Computed values

| Compound | Symmetry | Method | Result |
|---|---|---|---|
| CaSb2SnO6 | R3 | r2SCAN | cell volume V (hexagonal axes, Z = 3) 493.6 Å³ |
| Ba2Sr2Zn3Si5 | P-6m2 | r2SCAN | cell volume V 300.0 Å³; number of atoms in the cell 12 |
| O6Si2Ti | C222, orthorhombic | PBEsol | cell volume V (18 atoms) 283.4 Å³ |
| Al9Ge7Re8 | P4mm, tetragonal | r2SCAN | cell volume V 343.2 Å³; number of atoms in the cell 24; volume per atom 14.30 Å³ |
| Au2CuTe4V | P-42m, tetragonal | OFR2 | cell volume V (Z = 1) 222.6 Å³ |
| Sr3FeVReO9 | P-3m1 | r2SCAN | cell volume V (Z = 2) 357.9 Å³ |
| KO | P-6m2, hexagonal | AM05 | cell volume V 75.57 Å³; number of atoms in the cell 4 |
| F4Tl2V | I4/mmm, tetragonal | HISS | cell volume V 244.8 Å³; number of atoms in the cell 14; volume per atom 17.49 Å³ |